Calculated properties

Compound  Symmetry  System  Theory  Remark  Result  expt.
hcp Hf  P63/mmc  +1% biaxial strain in the (10-10) plane, other dimensions held  optB88-vdW  -  density of states within about 0.2 eV of the Fermi energy 0.838 states/eV per atom; average Fermi velocity 3.832 10⁵ m/s; E(ε) − E(0) 3.618 meV per atom; mean in-plane normal stress in the tension-positive convention 2.626 GPa  -
Ta₅Ru  Cmmm, No. 65  +4.5% [100] uniaxial strain  r²SCAN  -  density of states within about 0.2 eV of the Fermi energy 0.722 states/eV per atom; E(ε) − E(0) 22.35 meV per atom; stress along the uniaxial loading direction (positive for tension) 9.562 GPa  -
Mg₂Rh  I4/mmm, No. 139  (110) slab, 11.2 Å slab  rVV10  doubtful  density of states within about 0.2 eV of the Fermi energy 0.471 states/eV per atom  -
ZrAgAl  P-62m, No. 189  -  GGA-PBEsol  -  density of states within about 0.2 eV of the Fermi energy 0.410 states/eV per atom; Voigt–Reuss–Hill shear modulus 55.72 GPa; Young's modulus E in the Hill approximation 145.4 GPa; elastic constant C11 186.3 GPa; elastic constant C12 82.08 GPa; elastic constant C13 102.0 GPa  -
TiAgZnGa  Pmmm, No. 47  -  HSE12s  -  density of states within about 0.2 eV of the Fermi energy 0.426 states/eV per atom; average Fermi velocity 5.241 10⁵ m/s  -
Zr₃VIn₂C₂  P3m1, No. 156  -  TASK  -  density of states within about 0.2 eV of the Fermi energy 0.347 states/eV per atom  -
YbIr  -  (110) surface slab, ~12 Å thick  r2SCAN+SOC  -  density of states within about 0.2 eV of the Fermi energy 0.628 states/eV per atom  -
NbW3Mo6  P21/m  (010) surface, 6.7 Å film  r²SCAN  -  density of states within about 0.2 eV of the Fermi energy 0.896 states/eV per atom  -
AuAl₈  I4/mmm, No. 139  -  WC  -  density of states within about 0.2 eV of the Fermi energy 0.328 states/eV per atom  -
NbMoPt₄  Pmmm, No. 47  -  vdW-DF3-opt1  -  density of states within about 0.2 eV of the Fermi energy 0.599 states/eV per atom  -
MoNi₃  Pmmm, No. 47  -  GGA-PBEsol  -  density of states within about 0.2 eV of the Fermi energy 1.046 states/eV per atom; average Fermi velocity 2.896 10⁵ m/s; Voigt–Reuss–Hill shear modulus 99.58 GPa; Young's modulus E in the Hill approximation 263.6 GPa; orientationally averaged unscreened plasma frequency 5.295 eV; product of resistivity and electron mean free path, averaged over directions 7.160 10⁻¹⁶ Ω m²  -
AuSbTe₂  Amm2, No. 38  -  HSE  -  density of states within about 0.2 eV of the Fermi energy 0.334 states/eV per atom; average Fermi velocity 9.446 10⁵ m/s  -
Ti₂SiC  P6₃/mmc, No. 194  -  vdW-DF3-opt1  doubtful  density of states within about 0.2 eV of the Fermi energy 0.373 states/eV per atom  -
YPdAl5  P4/mmm  -  LDA (VWN)  -  density of states within about 0.2 eV of the Fermi energy 0.321 states/eV per atom  -
CaLaSe₂  P4/mmm, No. 123  -  r²SCAN  -  density of states within about 0.2 eV of the Fermi energy 0.349 states/eV per atom; average Fermi velocity 6.983 10⁵ m/s  -
Fe₃Al  I4/mmm, No. 139  -  r²SCAN  -  density of states within about 0.2 eV of the Fermi energy 0.767 states/eV per atom; spin polarisation in the vicinity of the Fermi level -50.18 %; largest single-site spin moment (m_max) 2.553 Bohr magnetons  Fe3Al (bcc, CsCl superlattice): ordered moment 1.46 μB (for Fe, Fe I site)
La2AgSi3  P-6m2  (11-20) surface, 6.3 Å film  GGA-PBEsol  -  density of states within about 0.2 eV of the Fermi energy 0.748 states/eV per atom  -
TiTaNbIr  F-43m, No. 216  (110) slab, 6.7 Å slab  DFT-LDA  -  density of states within about 0.2 eV of the Fermi energy 1.204 states/eV per atom  -
MgV₄Co₅  P4/mmm, No. 123  -  GGA-PBEsol  -  density of states within about 0.2 eV of the Fermi energy 0.997 states/eV per atom; spin polarisation in the vicinity of the Fermi level 47.38 %; largest single-site spin moment (m_max) 1.221 Bohr magnetons  -
TiTa2Nb3  P4/mmm  +3% uniaxial strain along [110]  WC  -  density of states within about 0.2 eV of the Fermi energy 1.679 states/eV per atom  -
TaPt2  I4/mmm  -  SCAN  -  density of states within about 0.2 eV of the Fermi energy 0.369 states/eV per atom; average Fermi velocity 5.565 10⁵ m/s  -
Ba3Au2Ge4  C2/m  -  HSE  -  density of states within about 0.2 eV of the Fermi energy 0.467 states/eV per atom  -
HfMoSi4  P4/mmm  (110) surface, 9.1 Å film  GGA-PBEsol  -  density of states within about 0.2 eV of the Fermi energy 0.554 states/eV per atom  -
Sr2Pt4Ga3Al  P-4m2  +2% uniaxial strain along [001], other dimensions held  r²SCAN  -  density of states within about 0.2 eV of the Fermi energy 0.464 states/eV per atom; E(ε) − E(0) 2.920 meV per atom; stress along the uniaxial loading direction (positive for tension) 2.677 GPa  -